Computed values

| crystal | symmetry | functional | remark | result |
|---|---|---|---|---|
| ScV2Ga4 | I4/mmm | MACE-MPA-0 (machine-learned potential) | - | volume of the unit cell (Z = 2) 217.5 Å³; volume per atom 15.53 Å³ |
| AgCd$_{2}$InSe$_{4}$ | Cm, #8 | PET-MAD-S 1.6 (machine-learned potential) | - | unit-cell volume (16 atoms) 454.8 Å³; volume per atom 28.43 Å³ |
| RuAl2 | I4/mmm | MACE-MPA-0 (machine-learned potential) | - | cell volume 82.72 Å³; number of atoms in the cell 6 |
| GaMg$_{2}$SrZn | I4mm, #107 | r²SCAN | - | cell volume (10 atoms) 240.9 Å³; volume per atom 24.09 Å³ |
| AsAu$_{3}$Sn$_{4}$ | Cmmm, #65 | r²SCAN | - | conventional cell volume (16 atoms) 370.2 Å³ |
| titanium diselenide | R$\bar{3}$m, #166 | r²SCAN+rVV10 | - | unit-cell volume (hexagonal axes) 218.0 Å³; number of formula units Z 3 |
| HfN$_{4}$Nb$_{2}$V | P3m1, #156 | HSE06 | - | unit-cell volume (8 atoms) 81.60 Å³ |
| bcc sodium | - | SevenNet-0 (machine-learned potential) | - | unit cell volume 74.34 Å³; number of atoms in the cell 2; volume per atom 37.17 Å³ |
| Al$_{2}$Co$_{2}$Ge | P$\bar{4}$c2, #116 | r²SCAN+rVV10 | - | unit cell volume 258.6 Å³; number of atoms in the cell 20 |
| Na2Pb3S4 | R-3m | optB86b-vdW | - | cell volume (hexagonal axes, 27 atoms) 680.7 Å³ |
| NNaY | P4/nmm, #129 | PBEsol | - | volume of the conventional unit cell 372.8 Å³; number of formula units Z 6 |
| CuFe$_{5}$Se$_{6}$ | P$\bar{3}$m1, #164 | PBEsol | - | cell volume (12 atoms) 176.5 Å³; volume per atom 14.71 Å³ |
| B2 ScCu | Pm-3m | revPBE | - | unit-cell volume (Z = 1) 35.46 Å³; volume per atom 17.73 Å³ |
| Co2CrS4 | P-42m | vdW-DF-C09 | doubtful | conventional cell volume 122.1 Å³; number of atoms in the cell 7; volume per atom 17.44 Å³ |
| N$_{4}$Nb$_{2}$WZr | P3m1, #156 | MACE-MPA-0 (machine-learned potential) | - | cell volume V 88.41 Å³; number of formula units Z 1; volume per atom 11.05 Å³ |
| LiRbS | P$\bar{6}$m2, #187 | PBEsol | - | volume of the conventional unit cell (3 atoms) 72.95 Å³; volume per atom 24.32 Å³ |
| Cu$_{2}$In$_{2}$STe$_{3}$ | C2, #5 | PET-OMAD-S (machine-learned potential) | - | unit-cell volume 435.4 Å³; number of atoms in the cell 16 |
| B3PAsSb | Cm | PET-OMat-S (machine-learned potential) | - | cell volume 173.9 Å³; number of atoms in the cell 12 |
| As$_{3}$Ba$_{3}$CuLi$_{2}$ | P$\bar{6}$m2, #187 | r²SCAN+rVV10 | - | conventional cell volume (Z = 1) 233.9 Å³ |
| Bi2FeAlO6 | R3, #146 | PBEsol | not the ground state | unit-cell volume (hexagonal axes) 354.2 Å³; number of atoms in the cell 30 |
| Ba$_{4}$CuGe$_{4}$MgO$_{14}$ | P$\bar{4}$, #81 | PBEsol | - | unit cell volume (Z = 1) 387.1 Å³ |
| wurtzite aluminium phosphide | P6$_{3}$mc, #186 | PBEsol | - | volume of the conventional unit cell (Z = 2) 81.72 Å³ |
| palladium(II) selenide | P6$_{3}$mc, #186 | PBEsol | - | conventional cell volume 85.03 Å³; number of formula units Z 2 |
| In2SbSe | P4/mmm | PBEsol | - | unit-cell volume (4 atoms) 103.4 Å³; volume per atom 25.84 Å³ |